First-principles data

| crystal | space group | theory | result |
|---|---|---|---|
| In2S2Se | C2 | SCAN | unit cell volume (20 atoms) 466.5 Å³ |
| Ni₂RuCu | P4/mmm | DFT (r2SCAN) | cell volume V (Z = 1) 46.12 Å³ |
| YTaB₄ | P6/mmm | DFT (r2SCAN) | volume of the unit cell 61.92 Å³; number of formula units Z 1; volume per atom 10.32 Å³ |
| La₄IrCu₂Si₃HI | P3m1 | DFT (r2SCAN) | unit cell volume (Z = 1) 267.5 Å³ |
| In₃GaO₆ | R3 | DFT (PBE) | conventional cell volume (hexagonal axes) 371.0 Å³; number of formula units Z 3 |
| ZrTi₅C₄ | P3m1 | PET-OMAD-S (machine-learned potential) | conventional cell volume 126.3 Å³; number of formula units Z 1 |
| MgZn₃Cd₂O₆ | Cm | DFT (PBE) | cell volume V 330.2 Å³; number of formula units Z 2 |
| OsAl₂ | Pnma | DFT (r2SCAN) | cell volume (12 atoms) 167.3 Å³ |
| CrCo₂Al | Fm3̄m | PET-OMat-S (machine-learned potential) | volume of the conventional unit cell 185.7 Å³; number of formula units Z 4 |
| Ti₄NbC₂N₃ | R3m | PET-MAD-S 1.6 (machine-learned potential) | unit cell volume (hexagonal axes, 30 atoms) 301.9 Å³; volume per atom 10.06 Å³ |
| AgCu₂Sn₄ | R3̄m | DFT (r2SCAN) | conventional cell volume (hexagonal axes, 21 atoms) 448.5 Å³ |
| β-Nb2C | P-31m | DFT (r2SCAN) | volume of the conventional unit cell (Z = 3) 126.5 Å³ |
| K₂MgCrF₆ | P4/mmm | PBE+U | cell volume V 144.1 Å³; number of formula units Z 1 |
| Hf₂VSi₂ | P4/mbm | DFT (r2SCAN) | unit cell volume (Z = 2) 164.6 Å³ |
| Ba₂ZnUTe₅ | Cmc2₁ | r2SCAN+rVV10 | unit cell volume (36 atoms) 1269 Å³ |
| MnCo₂Pd | P4mm | DFT (PBE) | unit cell volume 51.45 Å³; number of atoms in the cell 4 |